Simulation summary

Task: estimate the r2SCAN result for GaNi8 [I4/mmm, No. 139].
Answer: magnetization 0.50 T and P(EF) -61 %

Q: What does HSE06+BSE give for Cl2HTl [R-3m, No. 166]?
A: The binding energy E_bind of the lowest momentum-direct exciton is 0.752 eV, the lowest optically allowed excitonic transition energy is 4.341 eV and the real part of the complex refractive index at 589 nm with excitonic effects is 1.981.

Task: estimate the r2SCAN+rVV10 result for I41/amd Sn(110) on Fm-3m HoAs(100).
Answer: work of separation per unit area 0.827 J/m2, minimum interfacial distance 2.97 Å and junction contact potential 0.571 eV

Q: What does r2SCAN+rVV10 give for CsCeTiS4 [P21/m]?
A: The magnetization is 0.057 T.

Q: What does r2SCAN+U give for Ca6MoO8 [I4/mmm]?
A: The separation of the two highest valence bands in the VBM spin channel is 0.00 eV.

Q: What does r2SCAN+rVV10 with HSE06 band edges give for MgSiAs2(001) (I-42d) with a BaO2(001) (I4/mmm) overlayer?
A: The band offset VBM(BaO2) − VBM(MgSiAs2) is 0.01 eV and the band offset CBM(BaO2) − CBM(MgSiAs2) is 2.11 eV.

Task: estimate the r2SCAN+rVV10 result for GaSe2 [P-1, No. 2].
Answer: average volume per atom 26.6 Å³/atom

Q: What does rVV10 give for a two-dimensional structure of HfNb2Te6 [C2/m, No. 12] (2 ML)?
A: The cleavage energy is 0.32 J/m2.

Task: estimate the r2SCAN result for Ba2In4NiRh [Amm2, No. 38].
Answer: product of resistivity and electron mean free path along the least favourable axis 23.8 ×10⁻¹⁶ Ω m²

Task: estimate the r2SCAN + SOC result for HgCd2Se3 [Cc] (remark: The undoped crystal's own electrons and holes change the coefficient by 10 μV/K or more up to 10¹⁸ per cm³ at 600 K and up to 10¹⁹ at 900 K, and the second set's often at heavier doping and lower temperature too. Those values, of which some even have their sign reversed, hang on the gap, and on giving electrons and holes the same relaxation time. r2SCAN usually makes a gap too narrow. HSE06 gives these bands a gap of 0.81 eV).
Answer: intrinsic thermopower at 300 K -517 μV/K, intrinsic thermopower at 600 K -253 μV/K and intrinsic thermopower at 900 K -169 μV/K

Task: estimate the revPBE result for post-perovskite calcium iridate.
Answer: elastic tensor component C33 310 GPa, elastic tensor component C44 50.9 GPa and elastic tensor component C66 59.6 GPa

Q: What does r2SCAN+rVV10 with HSE06 band edges give for InSe(0001) (R3m) with a RuAs2(010) (Pnnm) overlayer?
A: The band offset VBM(RuAs2) − VBM(InSe) is -0.14 eV and the band offset CBM(RuAs2) − CBM(InSe) is -0.27 eV.

Q: What does r2SCAN give for Ba2Cu3PdSn4 [P-4m2, No. 115]?
A: The partial DOS of Ba 5d states at EF per eV and Ba atom is 0.55, the partial DOS of Pd 4d states at EF per eV and Pd atom is 0.30, the partial DOS of Cu 3d states at EF per eV and Cu atom is 0.12, the partial DOS of Sn 5s states at EF per eV and Sn atom is 0.058 and the partial DOS of Sn 5p states at EF per eV and Sn atom is 0.56.

Task: estimate the r2SCAN result for SScSe [C2/m, No. 12].
Answer: electric field gradient Vzz at S 1.36 ×10²¹ V/m², quadrupole asymmetry parameter for sulfur 0.60, size of the S NMR quadrupolar coupling CQ 2.29 MHz and highest nuclear quadrupole resonance frequency of sulfur 1.21 MHz

Task: estimate the r2SCAN+rVV10 result for C24H30N6O6S2 [P-1, No. 2].
Answer: electric field gradient Vzz at S -1.45 ×10²¹ V/m², quadrupole asymmetry parameter for sulfur 0.34, size of the S NMR quadrupolar coupling CQ 2.43 MHz and highest nuclear quadrupole resonance frequency of sulfur 1.24 MHz

Task: estimate the r2SCAN result for As2NiZr2 [P63/mmc, No. 194].
Answer: reflectance dip wavelength 500 nm and R_min at the reflectivity dip 42 %

Q: What does HSE06 + SOC give for PbSnTe2 [P4/mmm, No. 123]?
A: The intrinsic carrier density at 300 K is 1.7e+18 per cm³, the intrinsic carrier density at 600 K is 8.3e+18 per cm³ and the intrinsic carrier density at 900 K is 2e+19 per cm³.

Task: estimate the LDA (VWN) result for Ga2Hg2S3Te [P3m1, No. 156] (under 1 GPa).
Answer: mean density of states in a window of roughly ±0.2 eV centred on EF 0.545 states/eV per atom

Q: What does r2SCAN give for Au2In3PtScY2 [Amm2, No. 38]?
A: The bulk modulus B is 102 GPa.

Task: estimate the MACE-MPA-0 (machine-learned potential) result for AuLi2NaO [P4/mmm, No. 123] (remark: without LO-TO splitting).
Answer: highest phonon wavenumber at q = 0 (without LO–TO splitting) 479 cm⁻¹

Q: What does r2SCAN give for BaZnSi [P63/mmc]?
A: The C11 is 102 GPa, the C12 is 20.8 GPa, the C13 is 26.9 GPa, the C33 is 82.5 GPa and the C44 is 32.1 GPa.

Q: What does r2SCAN give for AgZnAl2 [P4mm]?
A: The reflectance dip wavelength is 630 nm and the R_min at the reflectivity dip is 75 %.

Q: What does r2SCAN give for CoRh2Zn [P4/mmm, No. 123]?
A: The bulk modulus B is 207 GPa.

Q: What does r2SCAN+rVV10 give for AgCoTe4(20-1) [C2/m, No. 12] (a half-occupied layer of Ag termination above Te)?
A: The outward relaxation of surface Ag atoms relative to the slab center is -0.10 Å.

Task: estimate the PBEsol result for Ni3PSr4 [Pmm2, No. 25] (in the Sr4Pt3P lattice).
Answer: bulk modulus B 29 GPa

Task: estimate the r2SCAN result for Tl2CaF4 [I4/mmm].
Answer: effective mass of electrons 0.53 m_0

Q: What does r2SCAN+rVV10 give for K3Po2S [P-62m, No. 189]?
A: The unscreened plasma energy of the conduction electrons is 3.57 eV, the minimum Drude plasma frequency over polarization directions is 0.41 eV, the lowest plasmon energy is 2.95 eV, the threshold photon energy ħω_ib for interband absorption is 3.18 eV, the width of the transparent region above the plasmon frequency is 0.23 eV and the solar absorptance of an opaque sample is 65 %.

Q: What does r2SCAN give for K8Mo6O24Th [P-1, No. 2]?
A: The r2SCAN Eg w/o SOC is 4.42 eV.

Q: What does r2SCAN+U give for Fe8Mn2O25P5 [C2/c, No. 15]?
A: The calculated density is 4.10 g/cm3 and the energy relative to the most stable decomposition products is 19 meV/atom.

Q: What does r2SCAN give for As3GeZn2(010) [Cc, No. 9] (ZnGeAs2 termination above ZnGeAs2)?
A: The work function is 5.25 eV.

Task: estimate the HSE06 result for Nb8Ni3Ru [C2/m, No. 12] ((001) plane strained biaxially by -3%).
Answer: theoretical VBM–CBM gap 0.00 eV

Task: estimate the r2SCAN result for Ca3PtGa3Si2 [P-62m].
Answer: D(EF) with spin-orbit interaction 0.28 per eV per atom